Computed values

| formula | space group | system | method | remark | result |
|---|---|---|---|---|---|
| Pt14RhSb | Cmmm | - | r²SCAN | - | product of resistivity and electron mean free path along the least favourable axis 8.30 ×10⁻¹⁶ Ω m² |
| Nd4N2S3 | C2/m | - | HSE06 | 4f levels left out | calculated direct gap E_g^dir 2.10 eV |
| In3AgSr2 | Cm | - | r²SCAN | - | electron-phonon resistivity at 300 K 44 μΩ·cm |
| TaW3Si8 | P4/mmm | - | PET-OMAD-S (machine-learned potential) | - | arithmetic mean of the Voigt and Reuss shear moduli 155.0 GPa; Hill Young's modulus E_H 371.2 GPa; elastic stiffness c11 355.5 GPa; elastic stiffness c12 128.5 GPa; elastic stiffness c13 102.8 GPa; elastic stiffness c33 468.5 GPa |
| Mg3RuRh2Sn3 | P-62m | - | r²SCAN | - | free-carrier plasma frequency 3.90 eV; RMS Fermi velocity 4.80 ×10⁵ m/s; ρ·λ 17.4 ×10⁻¹⁶ Ω m²; lowest Drude plasma frequency 3.69 eV; plasma frequency along the direction where it is highest 4.00 eV; ρλ product along the best axis 17.2 ×10⁻¹⁶ Ω m² |
| Sb2Se | C2/m | - | r2SCAN+rVV10 | - | average Bader volume per Sb atom 27.7 Å3; average Bader volume per Se atom 30.4 Å3 |
| CuAgSn | F-43m | - | r²SCAN | - | Sn 5p orbital occupancy per atom 3.0; occupied Sn 5p band centre relative to E_F -2.99 eV |
| calcium metagermanate (CaGeO3) | R-3 | (11-20) slab, 10.3 Å slab | LDA | - | valence band maximum below the vacuum level 6.2 eV |